{"formula": "V2Mn3Al", "sg": "P-3m1", "case": "no spin", "xc": "DFT-r2SCAN", "volume [Å³/atom]": 11.7}
{"formula": "Zr3Pd3In2Al", "sg": "Amm2", "xc": "DFT-r2SCAN", "interband ε2 (3 eV)": 14, "interband ε2 (5 eV)": 11}
{"formula": "EuYPd2", "sg": "Amm2, no. 38", "case": "151Eu Mössbauer spectrum", "xc": "DFT-r2SCAN", "isomer shift against EuF3 (Eu) [mm/s]": -4.1, "quadrupole coupling (Eu) [mm/s]": 2.65, "field gradient Vzz (Eu) [×10²¹ V/m²]": 2.11, "field gradient's asymmetry (Eu)": 0.06}
{"formula": "CuWxMo1−xO4 (x = 0.125)", "sg": "P-1, no. 2", "case": "disordered solid solution", "xc": "DFT-r2SCAN", "mixing energy [meV/atom]": 0.2, "interaction parameter [eV per shared site]": 0.013, "net spin moment [μB/atom]": 0.00, "density [g/cm³]": 5.84, "volume above Vegard's law [%]": -0.1}
{"formula": "Sc2MgZrRh4", "sg": "R-3m, no. 166", "xc": "DFT-r2SCAN", "volume [Å³/atom]": 16.4}
{"formula": "scheelite calcium wolframate", "xc": "derived from the RPA on formation and cohesion (on r2SCAN's orbitals)", "formation energy per O atom by the RPA [eV]": -4.19}
{"formula": "c-zirconium(IV) oxide", "xc": "MS2", "formation energy [eV/atom]": -3.51, "measured": "ZrO2 (α, monoclinic, P21/c): formation enthalpy -263.04 kcal/mol, or -3.8022 eV/atom (single crystal, 298.15 K)"}
{"formula": "LiAgIn2Te4", "sg": "P2221", "xc": "DFT-r2SCAN", "lattice thermal conductivity along a at 300 K by the Boltzmann equation in r2SCAN [W/(m K)]": 1.96, "lattice thermal conductivity along b at 300 K by the Boltzmann equation in r2SCAN [W/(m K)]": 2.15, "lattice thermal conductivity along c at 300 K by the Boltzmann equation in r2SCAN [W/(m K)]": 2.27, "free path beyond which half of the heat is carried at 300 K by the Boltzmann equation in r2SCAN [nm]": 126.4, "mean lattice thermal conductivity with one isotope of each element at 300 K by the Boltzmann equation in r2SCAN [W/(m K)]": 2.14, "share of the heat-carrying phonons' scattering that is by four-phonon collisions in r2SCAN at 300 K [%]": 25}